| Formula | Space group | Functional | Result |
|---|---|---|---|
| Se | C2/m | DFT-LDA | volume of the conventional unit cell 128.1 Å³; number of atoms in the cell 6; volume per atom 21.35 Å³ |
| ordered In<sub>0.25</sub>Al<sub>0.75</sub>Sb | P-43m | r2SCAN+rVV10 | volume of the conventional unit cell (8 atoms) 243.5 Å³; volume per atom 30.44 Å³ |
| HfZr2N4 | Cmcm | r2SCAN+rVV10 | volume of the conventional unit cell (28 atoms) 338.2 Å³; volume per atom 12.08 Å³ |
| Sc<sub>6</sub>P<sub>2</sub>OS<sub>3</sub> | C2/m | r²SCAN | volume of the conventional unit cell 409.2 Å³; number of atoms in the cell 24 |